Computed values

B2 Cs1 Nb1 O6 (space group Pmn21), (010) slab, O-terminated, with Cs and Nb beneath, from the bulk band edges by HSE => E_vac − E_CBM 2.03 eV
Mo2 O7 Sr3 (space group Immm) by r2SCAN+U => pressure derivative of the highest mode frequency 9.2 cm-1/GPa, Grüneisen constant of the highest-frequency vibration 2.13, minimum phonon Gruneisen parameter with a low-frequency cutoff of 50 cm-1 0.18, bulk modulus (K) 154 GPa
Ga3 Mg2 Pd2 (space group C2/m) by r²SCAN => mean atomic volume 17.0 Å³ per atom
4H-SiC (space group P63mc), at 2.5 GPa by r²SCAN => Hill shear modulus 206.0 GPa, Young's modulus (Voigt–Reuss–Hill average) 479.3 GPa, C11 541.5 GPa, C12 117.6 GPa, C13 55.78 GPa [observed: SiC (4H, P63mc): Young's modulus 480 GPa (single crystal, 298 K, p-type layer, doubly-clamped beams, resonant beam frequency); SiC (4H, P63mc) at ambient pressure: C11 507 GPa (single crystal, Brillouin scattering); SiC (hexagonal (4H, 6H), P63mc) at ambient pressure: C12 95 GPa (single crystal, one value given for both 4H and 6H), C13 56 GPa (single crystal, one value given for both 4H and 6H); SiC (α, P63mc) at ambient pressure: shear modulus 191 GPa (ceramic, extrapolated to zero porosity)]
Hg2Cd5S7 (space group I-4m2) by SevenNet-0 (machine-learned potential) => lowest q = 0 optical phonon frequency ν_opt (minus sign if imaginary) 16.83 cm-1
C10H12F6NO2P (space group P-1) by r2SCAN+rVV10 => average C Bader charge 0.19 e, average H Bader charge 0.24 e, average P Bader charge 4.00 e, average O Bader charge -1.22 e, average N Bader charge -1.31 e, average F Bader charge -0.83 e
As1 Br3 Rb4 (space group P21) by r2SCAN+rVV10 => shear modulus 7 GPa, elastic modulus 18 GPa
ZrSnTe4 (space group Cmc21) by r2SCAN with spin–orbit coupling (remark: The undoped crystal's own electrons and holes change the coefficient by 10 μV/K or more up to 10¹⁹ per cm³ at 600 K and up to 10²⁰ at 900 K, and the second set's often at heavier doping and lower temperature too. Those values hang on the gap, and on giving electrons and holes the same relaxation time. r2SCAN usually makes a gap too narrow. HSE06 gives these bands a gap of 0.50 eV) => intrinsic Saa(300 K) -158 μV/K, intrinsic Saa(600 K) -134 μV/K, intrinsic Saa(900 K) -78 μV/K, thermopower S (undoped, b direction, 300 K) -107 μV/K, thermopower S (undoped, b direction, 600 K) -18 μV/K, thermopower S (undoped, b direction, 900 K) 24 μV/K
Ho1 Pd3 S4 (space group Pm-3n) by r²SCAN => elastic stiffness C11 175 GPa, elastic stiffness C12 89.4 GPa, elastic stiffness C44 20.9 GPa
Y4PdAl (space group F-43m) by r²SCAN (remark: metallic, and in good metals electrons carry most of the heat) => electronic thermal conductivity from the Wiedemann–Franz law at 300 K 3.1 W m⁻¹ K⁻¹, B/G 2.28, longitudinal sound velocity 4.40 km s⁻¹, transverse speed of sound 2.31 km s⁻¹, mean sound velocity vm 2.59 km s⁻¹, TD 259 K, lower limit of lattice thermal conductivity 0.57 W m⁻¹ K⁻¹
YSc2In (space group Immm) by r²SCAN => E_form -0.30 eV/atom
Cu3Sb0.875As0.125S4 (space group I-42m), random substitutional alloy by HSE (remark: The semilocal gap was 0.15 eV narrower at other k-points than at the end members' valleys, so the gap is too wide by about that) => theoretical band gap including spin-orbit coupling 0.41 eV, theoretical Eg bowing factor 0.26 eV
Cl6 In1 Mg1 Tb1 (space group P-31c) by r2SCAN+rVV10 shifted to the HSE06 gap => refractive index in the long-wavelength limit 1.81, high-frequency dielectric constant ε∞ 3.27, refractive index at 589 nm 1.86, long-wavelength Δn 0.001, birefringence value (Δn) at λ = 589 nm 0.001, Abbe's number 24
B2 RuGa by r²SCAN => bulk modulus B0 227 GPa
LuWN2 (space group P-1) by r2SCAN+rVV10 => mean atomic volume 11.2 Å³ per atom
o'-P2O5 (space group Pnma), C on O's site, site 8d at 0.13 0.0 0.29 by DD-RSH-CAM => transition level ε(1+/2+) measured from the VBM 1.98 eV, transition level ε(1+/2+) measured down from the CBM 8.24 eV, transition level ε(0/1+) measured from the VBM 4.70 eV, transition level ε(0/1+) measured down from the CBM 5.53 eV, transition level ε(1−/0) measured from the VBM 6.44 eV, transition level ε(1−/0) measured down from the CBM 3.78 eV
As1 O4 Tl1 Zn1 (space group P21) by r²SCAN => bulk modulus B0 42 GPa
Ga5N4As (space group Imm2) by r²SCAN => lowest q = 0 optical phonon frequency ν_opt (minus sign if imaginary) 84.06 cm-1
Al2 Ni1 Pt1 (space group Fm-3m) by LDA => mean atomic volume 12.7 Å³ per atom
B2AsP (space group P-4m2), (100) surface, ending in BP over BAs, from the bulk band edges by r²SCAN => surface ionization potential 5.43 eV
Al5 Ba4 Ca1 Sn1 (space group P-6m2) by GGA-PBEsol (remark: doubtful) => N(E) within ~0.4 eV of EF 0.390 states/eV per atom
As3 La2 Ni1 Pd4 (space group P-4m2) by r²SCAN => lanthanum electric field gradient (Vzz) -1.07 ×10²¹ V/m², EFG asymmetry (La) 0.98, La quadrupolar coupling magnitude 5.34 MHz, highest pure quadrupole resonance frequency of lanthanum 1.03 MHz, nickel electric field gradient (Vzz) -2.32 ×10²¹ V/m², EFG asymmetry (Ni) 0.00
CaCuSi2 (space group P21/m) by r²SCAN => elastic stiffness C46 5.8 GPa
Al6 As1 Ge2 Rb2 Sb3 (space group Pm) by HSE => theoretical electronic band gap 0.33 eV
Hg1 Pd2 Pt5 (space group I4/mmm) by SOGGA11 => N(E) within ~0.2 eV of EF 1.305 states/eV per atom
Cu3 Li1 Mn1 S4 (space group P-43m) by r²SCAN => imaginary part of the dielectric constant due to interband transitions at 0.5 eV 18, imaginary part of the dielectric constant due to interband transitions at 0.75 eV 8.5, imaginary part of the dielectric constant due to interband transitions at 1 eV 5.2, imaginary part of the dielectric constant due to interband transitions at 1.25 eV 1.9, imaginary part of the dielectric constant due to interband transitions at 1.5 eV 0.94, imaginary part of the dielectric constant due to interband transitions at 2 eV 1.8
B1 N3 Sr3 (space group P4/mmm) by r2SCAN with spin–orbit coupling (remark: The undoped crystal's own electrons and holes change the coefficient by 10 μV/K or more up to 10¹⁸ per cm³ at 900 K, and the second set's often at heavier doping and lower temperature too. Those values hang on the gap, and on giving electrons and holes the same relaxation time. r2SCAN usually makes a gap too narrow. HSE06 gives these bands a gap of 1.30 eV) => 600 K conductivity-to-relaxation-time ratio (undoped) 0.0014 ×10¹⁸ per Ω m s, 900 K conductivity-to-relaxation-time ratio (undoped) 0.040 ×10¹⁸ per Ω m s
RhZnIn (space group Cmcm) by r²SCAN => indium electric field gradient (Vzz) 11.0 ×10²¹ V/m², EFG asymmetry (In) 0.18, In quadrupolar coupling magnitude 206 MHz, highest pure quadrupole resonance frequency of indium 34.3 MHz
TcAlSi (space group P4/nmm) by r²SCAN => energy above the convex hull 0.0 meV/atom, cohesive energy 5.52 eV/atom, ρ 6.33 g cm⁻³
Y2SiO5 (space group Pnma), holes by r2SCAN with spin–orbit coupling => maximum PF/τ at 300 K 22 ×10¹⁰ W/(m K² s), maximum PF/τ at 600 K 32 ×10¹⁰ W/(m K² s), maximum PF/τ at 900 K 36 ×10¹⁰ W/(m K² s)
melt-quenched amorphous As-Se-Ge (35 at.% Se and 25 at.% Ge, balance As) by r²SCAN (remark: a learned potential made the glass) => εs 13.158
Ge1 Ni2 (space group P63/mmc), Co_Ni (14-fold site), 1 of 24 replaced by MACE-MPA-0 (machine-learned potential) => ΔE_sub 0.26 eV